At the HSE06 level, an interstitial H atom (H$_{i}$) in monoclinic ordered In$_{0.25}$Ga$_{0.75}$N (No. 8) shows an E(+1/0) - E$_{VBM}$ of 2.16 eV and an E$_{CBM}$ - E(+1/0) of 0.02 eV.
At the HSE06 level, Ni on Cd's site in CdBeSe2 (Pna21) shows an E(0/−1) - E$_{VBM}$ of 1.81 eV and an E$_{CBM}$ - E(0/−1) of 1.00 eV.
According to HSE06, S at the P position (S$_{P}$) in orthorhombic silicon phosphide (Wyckoff position 4a (0, 0.0, 0.64)) (remark: further charges may be stable) has an E(+1/−1) - E$_{VBM}$ of 1.57 eV and an E$_{CBM}$ - E(+1/−1) of 0.30 eV.
At the r2SCAN+rVV10 with HSE06 band edges level, Mg vacancy in MgCdZn2Se4 (I-42m) (remark: further charges may be stable) shows an E(+2/0) - E$_{VBM}$ of 0.46 eV, an E$_{CBM}$ - E(+2/0) of 1.98 eV, an E(−1/−2) - E$_{VBM}$ of 1.21 eV and an E$_{CBM}$ - E(−1/−2) of 1.22 eV.
At the HSE06 level, Zr on the Hf site (Zr$_{Hf}$) in tetragonal ordered Hf$_{0.25}$Zr$_{0.75}$O$_{2}$ (No. 121) shows an E(+2/0) - E$_{VBM}$ of 1.29 eV and an E$_{CBM}$ - E(+2/0) of 4.55 eV.
At the r2SCAN+rVV10 with HSE06 band edges level, F at the Se position (F$_{Se}$) in monoclinic bismuth diselenide (No. 12) (4i site at (0.35, 0, 0.39)) shows an E(+1/0) - E$_{VBM}$ of 1.03 eV and an E$_{CBM}$ - E(+1/0) of 0.00 eV.
According to HSE06, Mg on the Cu site (Mg$_{Cu}$) in tetragonal AsCuMg (No. 129) (remark: further charges may be stable) has an E(+1/0) - E$_{VBM}$ of 0.22 eV and an E$_{CBM}$ - E(+1/0) of 0.01 eV.
According to r2SCAN with HSE06 band edges, an As vacancy (V$_{As}$) in arsenopyrite iron arsenic sulfide (remark: further charges may be stable) has an E(+1/0) - E$_{VBM}$ of 0.44 eV, an E$_{CBM}$ - E(+1/0) of 0.84 eV, an E(0/−1) - E$_{VBM}$ of 0.73 eV and an E$_{CBM}$ - E(0/−1) of 0.55 eV.
At the r2SCAN with HSE06 band edges level, Ag vacancy in Ag2GaAlS4 (I-4) (site 2c at 0 0.5 0.25) (remark: further charges may be stable) shows an E(0/−1) - E$_{VBM}$ of 0.32 eV and an E$_{CBM}$ - E(0/−1) of 2.39 eV.
At the r2SCAN+rVV10 with HSE06 band edges level, an Au vacancy (V$_{Au}$) in orthorhombic Au$_{2}$Se$_{4}$SnSr (No. 23) shows an E(0/−1) - E$_{VBM}$ of 0.04 eV and an E$_{CBM}$ - E(0/−1) of 1.27 eV.
At the r2SCAN with HSE06 band edges level, S vacancy in Sc2Se2S (C2/m) (remark: further charges may be stable) shows an E(+2/+1) - E$_{VBM}$ of 1.48 eV, an E$_{CBM}$ - E(+2/+1) of 0.05 eV, an E(+1/0) - E$_{VBM}$ of 1.52 eV and an E$_{CBM}$ - E(+1/0) of 0.01 eV.
According to r2SCAN with HSE06 band edges, a native O interstitial (O$_{i}$) in orthorhombic scandium vanadate (No. 63) has an E(+2/+1) - E$_{VBM}$ of 0.19 eV, an E$_{CBM}$ - E(+2/+1) of 4.44 eV, an E(+1/0) - E$_{VBM}$ of 1.81 eV, an E$_{CBM}$ - E(+1/0) of 2.82 eV, an E(0/−2) - E$_{VBM}$ of 2.92 eV and an E$_{CBM}$ - E(0/−2) of 1.70 eV.
According to HSE06, La on Ca's site in SrCaSn (Pnma) has an E(+1/0) - E$_{VBM}$ of 0.67 eV and an E$_{CBM}$ - E(+1/0) of 0.00 eV.
According to HSE06, Si at the Ga position (Si$_{Ga}$) in cuspidine-type Ga$_{2}$O$_{9}$Pr$_{4}$ (at (0.28, 0.69, 0.87) on a 4e lattice site) (remark: 4f levels left out) has an E(+1/−1) - E$_{VBM}$ of 4.41 eV and an E$_{CBM}$ - E(+1/−1) of 0.74 eV.
At the r2SCAN with HSE06 band edges level, a native Be interstitial (Be$_{i}$) in wurtzite beryllium selenide shows an E(−1/−2) - E$_{VBM}$ of 3.53 eV and an E$_{CBM}$ - E(−1/−2) of 0.59 eV.
According to r2SCAN+rVV10 with HSE06 band edges, Te on the Bi site (Te$_{Bi}$) in smirnite (Bi$_{2}$O$_{5}$Te) (4c site (0.12, 0.25, 0)) (remark: further charges may be stable) has an E(+1/−1) - E$_{VBM}$ of 3.04 eV and an E$_{CBM}$ - E(+1/−1) of 0.10 eV.
At the HSE06 level, F at the O position (F$_{O}$) in a-Ga$_{0.4}$O$_{0.6}$ (mean value for the sites sampled) (remark: this method failed its lab check; a learned potential made the glass; often metastable) shows an E(+1/−1) - E$_{VBM}$ of 4.06 eV and an E$_{CBM}$ - E(+1/−1) of -0.28 eV.
According to DD-RSH-CAM, Ta on the Y site (Ta$_{Y}$) in M'-yttrium tantalate (No. 13) has an E(+2/+1) - E$_{VBM}$ of 4.50 eV, an E$_{CBM}$ - E(+2/+1) of 2.43 eV, an E(+1/0) - E$_{VBM}$ of 5.45 eV, an E$_{CBM}$ - E(+1/0) of 1.48 eV, an E(0/−1) - E$_{VBM}$ of 5.88 eV and an E$_{CBM}$ - E(0/−1) of 1.05 eV.
According to r²SCAN, Nb on Ga's site in amorphous InGaZnO4 (mean over sites) (remark: the same calculation in HSE06 failed its lab check; a learned potential made the glass; only 2 of 6 sites gave a value) has an E(+2/0) - E$_{VBM}$ of 2.15 eV.
At the HSE06 level, an interstitial Ag atom (Ag$_{i}$) in a-Sc$_{0.4}$O$_{0.6}$ (mean value for the sites sampled) (remark: this method failed its lab check; a learned potential made the glass) shows an E(+3/+2) - E$_{VBM}$ of 1.47 eV, an E$_{CBM}$ - E(+3/+2) of 4.01 eV, an E(+2/+1) - E$_{VBM}$ of 1.03 eV, an E$_{CBM}$ - E(+2/+1) of 4.46 eV, an E(+1/0) - E$_{VBM}$ of 4.31 eV and an E$_{CBM}$ - E(+1/0) of 1.17 eV.
At the DD-RSH-CAM level, Cu on the Zn site (Cu$_{Zn}$) in stannite Cu$_{2}$SiTe$_{4}$Zn shows an E(0/−1) - E$_{VBM}$ of 0.04 eV and an E$_{CBM}$ - E(0/−1) of 1.34 eV.
According to HSE06, a F–Si defect pair (F$_{O}$–Si$_{Y}$) in cubic yttrium oxide (No. 206) has an E(+3/+2) - E$_{VBM}$ of 0.47 eV, an E$_{CBM}$ - E(+3/+2) of 5.19 eV, an E(+2/0) - E$_{VBM}$ of 4.29 eV, an E$_{CBM}$ - E(+2/0) of 1.37 eV, an E(0/−1) - E$_{VBM}$ of 5.03 eV and an E$_{CBM}$ - E(0/−1) of 0.63 eV.
At the r2SCAN with HSE06 band edges level, a native O interstitial (O$_{i}$) in rhombohedral MoO$_{6}$Te (No. 148) shows an E(+3/+2) - E$_{VBM}$ of 0.81 eV, an E$_{CBM}$ - E(+3/+2) of 2.06 eV, an E(+2/+1) - E$_{VBM}$ of 1.46 eV and an E$_{CBM}$ - E(+2/+1) of 1.41 eV.
At the r2SCAN+rVV10 with HSE06 band edges level, F on S's site in W2SeS3 (Pm) (site 1b at -0.0 0.5 0.75) shows an E(+1/0) - E$_{VBM}$ of 0.80 eV, an E$_{CBM}$ - E(+1/0) of 0.73 eV, an E(0/−1) - E$_{VBM}$ of 1.27 eV and an E$_{CBM}$ - E(0/−1) of 0.27 eV.
At the r²SCAN level, a C–H defect pair (C$_{O}$–H$_{i}$) in monoclinic zirconia (No. 14) (remark: C_O–H_i(+7) may not be converged; C_O–H_i(+5) may not be converged) shows an E(+7/+5) - E$_{VBM}$ of 1.45 eV.
According to DD-RSH-CAM, Al on Zn's site in KZn4P3 (R-3m) (site 6c at 0 0 0.41) (remark: further charges may be stable) has an E(+1/0) - E$_{VBM}$ of 1.41 eV and an E$_{CBM}$ - E(+1/0) of 0.00 eV.
According to r2SCAN with HSE06 band edges, an interstitial H atom (H$_{i}$) in monoclinic Al$_{2}$GaP$_{3}$ (No. 9) has an E(+1/−1) - E$_{VBM}$ of 1.28 eV and an E$_{CBM}$ - E(+1/−1) of 1.01 eV.
According to r2SCAN+rVV10 with HSE06 band edges, Hg on the Ag site (Hg$_{Ag}$) in orthorhombic Ag$_{2}$HgSe$_{4}$Sn (No. 31) has an E(+1/0) - E$_{VBM}$ of 0.43 eV and an E$_{CBM}$ - E(+1/0) of 0.01 eV.
At the HSE06 level, Tm at the Ca position (Tm$_{Ca}$) in tetragonal Al$_{2}$CaTe$_{4}$ (No. 125) (remark: further charges may be stable; 4f levels left out) shows an E(+1/0) - E$_{VBM}$ of 1.95 eV and an E$_{CBM}$ - E(+1/0) of 0.03 eV.
According to r²SCAN, W on Te's site in amorphous TeO2 (mean over sites) (remark: the same calculation in HSE06 failed its lab check; a learned potential made the glass) has an E(+2/+1) - E$_{VBM}$ of 2.37 eV, an E(+1/0) - E$_{VBM}$ of 1.48 eV, an E(0/−1) - E$_{VBM}$ of 2.27 eV, an E(+2/0) - E$_{VBM}$ of 1.93 eV, an E(+1/−1) - E$_{VBM}$ of 1.87 eV and an E(+2/−1) - E$_{VBM}$ of 2.04 eV.
At the DD-RSH-CAM level, Li at the Sr position (Li$_{Sr}$) in tausonite (strontium titanate) (remark: The perfect crystal gains by a distortion that a defect or a carrier set off in another calculation, so it is probably unstable at 0 K, and these numbers are for the undistorted form) shows an E(+1/−1) - E$_{VBM}$ of 1.13 eV and an E$_{CBM}$ - E(+1/−1) of 3.13 eV.
According to r2SCAN with HSE06 band edges, a native S interstitial (S$_{i}$) in orthorhombic calcium indium sulfide (No. 66) (remark: further charges may be stable) has an E(+2/0) - E$_{VBM}$ of 0.93 eV, an E$_{CBM}$ - E(+2/0) of 2.18 eV, an E(0/−2) - E$_{VBM}$ of 1.82 eV and an E$_{CBM}$ - E(0/−2) of 1.29 eV.